Simulation summary

According to r2SCAN, Rh4Sb3Sr2Y (P-4m2) has a permittivity at 633 nm (ε1) of 2.8 and a permittivity at 633 nm (ε2) of 11. At the HSE06 + SOC level, holes in Cl3Y (C2/m) shows a Seebeck coefficient at 300 K (doping 1e+18 per cm³) of 603 μV/K, a Seebeck coefficient at 300 K (doping 1e+19 per cm³) of 406 μV/K, a Seebeck coefficient at 300 K (doping 1e+20 per cm³) of 216 μV/K and a Seebeck coefficient at 300 K (doping 1e+21 per cm³) of 76 μV/K. At the r2SCAN level, Ga2SSe3Zn (P1) (at 600 K) shows a cubic forces at classical thermal displacements percent of harmonic of 26, a four phonon percent of heat carrying phonons scattering of 13 and a tunnelling percent of conductivity of 2. According to r2SCAN, Al4As4CdSe (R3m) has a largest longitudinal e of 0.06 C/m², a largest longitudinal d of 0.5 pC/N, a largest shear d of 0.5 pC/N, a size of hydrostatic d of 0.4 pC/N, a largest longitudinal g of 4.9 mV m/N and a largest thickness coupling k2 of 0.0 %.